triclinic CuTaO3F in P-1, No. 2, element: O, hole: whole by r²SCAN => distance of the first peak above the first inflection -1.4 eV